{"compound": "amorphous SnO2", "system": "interstitial O, mean over sites", "method": "DFT-HSE06", "remark": "this method missed its lab check; a learned potential made the glass; only 3 of 6 sites gave a value", "vertical trap level above the valence band edge for q = 0 → +1 [eV]": 0.22, "vertical charge transition level below the CBM, charge 0 to +1 [eV]": 2.08, "vertical trap level above the valence band edge for q = -2 → -1 [eV]": 0.36, "vertical charge transition level below the CBM, charge -2 to -1 [eV]": 2.00}
{"compound": "Ca2Pd3Ge2", "space_group": "No. 51", "method": "DFT-r2SCAN", "V/N [Å³/atom]": 20.4}
{"compound": "TbAuSn", "space_group": "No. 186", "method": "DFT-r2SCAN", "plasma frequency [eV]": 1.61, "Fermi velocity v_F (rms) [×10⁵ m/s]": 4.28, "electrical resistivity times electron MFP [×10⁻¹⁶ Ω m²]": 111, "ħω_p,min [eV]": 1.05, "largest principal plasma frequency [eV]": 1.82, "ρ × λ (best axis) [×10⁻¹⁶ Ω m²]": 93.8}
{"compound": "Hg2CdSeS2", "space_group": "No. 36", "method": "DFT-HSE06", "calculated minimum direct band gap [eV]": 0.83, "calculated band gap with SOC [eV]": 0.79, "calculated minimum direct band gap with spin-orbit coupling [eV]": 0.79}
{"compound": "In2VF4", "space_group": "No. 139", "method": "r2SCAN+U", "ΔE_f [eV per atom]": -2.25}
{"compound": "C6H4N2O6", "space_group": "No. 14", "method": "r2SCAN+rVV10", "n(N 2p) per atom summed over filled states": 1.8, "occupied N 2p band center relative to the valence band maximum [eV]": -7.73}
{"compound": "KBCl4", "space_group": "No. 11", "method": "r2SCAN+rVV10", "compression modulus [GPa]": 13}
{"compound": "Na2BiInI6", "space_group": "No. 146", "method": "r2SCAN+rVV10", "V/N [Å³/atom]": 40.4}